DFT results

niobium sulfide (NbS2) (No. 194) by PBE+D3(BJ) → volume of the unit cell 108.6 Å³, number of formula units Z 2
Sr2BiScO6 (R-3) by r2SCAN → unit cell volume (hexagonal axes, 30 atoms) 415.2 Å³
calcite-type GaBO3 by r2SCAN → unit cell volume (hexagonal axes, Z = 6) 257.1 Å³
Fe3 Li4 Nb2 O16 V3 (No. 1) by r²SCAN+U → unit cell volume 292.0 Å³, number of formula units Z 1
calcium rhodium germanide (CaRh3Ge2) (No. 191) by HSE06 → unit cell volume (6 atoms) 101.9 Å³
yttrium ruthenium gallium carbide (YRu2Ga2C) (No. 123) by SevenNet-0 (machine-learned potential) → cell volume V (Z = 1) 94.24 Å³, volume per atom 15.71 Å³
Ag2Ga2SSe3 (P1) by PET-OMat-S (machine-learned potential) → cell volume V 397.3 Å³, number of formula units Z 2
SrSc2O4 (Cmcm) by r2SCAN → conventional cell volume 354.9 Å³, number of formula units Z 4, volume per atom 12.68 Å³
Au4 Ba2 Cd2 Cu1 Zn1 (No. 21) by HISS → unit-cell volume (20 atoms) 491.9 Å³
B1 Ga1 P2 Si4 (No. 82) by r2SCAN → conventional cell volume (Z = 2) 279.3 Å³
cesium cerium iron oxide (Cs2CeFe2O6) (No. 166) by r²SCAN+U → conventional cell volume (hexagonal axes) 642.5 Å³, number of atoms in the cell 33
ordered InAs0.25Sb0.75 (No. 156) by PBE → conventional cell volume (8 atoms) 278.1 Å³